First-principles data

- hexagonal InRhPr (space group P-62m, #189): r2SCAN superconducting temperature at other mu star without 4f moments (0.10) 3.0 K, superconducting temperature at other mu star without 4f moments (0.16) 1.4 K